First-principles data

Task: estimate the rev-vdW-DF2 result for a sheet of orthorhombic ordered Sn$_{0.5}$Ge$_{0.5}$Se [Pmc2$_1$] (number of layers: 4) (remark: doubtful).
Answer: cleavage energy 0.53 J m-2

Task: estimate the PBEsol+D3 result for a sheet of BiSbTe3 [R3m] (3 layers) (remark: doubtful: it includes the strain energy of another functional's geometry).
Answer: cleavage energy 0.60 J m-2

Q: What does SevenNet-0+D3(BJ) (machine-learned potential) give for a sheet of trigonal ordered InSe$_{0.5}$S$_{0.5}$ [P$\bar{3}$m1] (number of layers: 3)?
A: The cleavage energy is 0.31 J m-2.

Q: What does PBE+D3(BJ) give for a sheet of Mo2S3Se [Cm] (1 layer)?
A: The cleavage energy is 0.53 J m-2.

Task: estimate the PBE+D3(BJ) result for a sheet of orthorhombic GaTeCl [Pnnm] (1-layer slab).
Answer: cleavage energy 0.26 J m-2

Q: What does PBE+D3(BJ) give for a sheet of trigonal VS$_2$ [P$\bar{3}$m1] (number of layers: 2)?
A: The cleavage energy is 0.65 J m-2.

Q: What does DFT (LDA) give for a sheet of rhombohedral Sb$_2$Te$_3$ [R$\bar{3}$m] (number of layers: 3)?
A: The cleavage energy is 0.31 J m-2.

Q: What does vdW-DF-C09 give for a sheet of monoclinic ordered W$_{0.5}$Mo$_{0.5}$O$_3$ [Pm] (1-layer slab)?
A: The cleavage energy is 0.56 J m-2.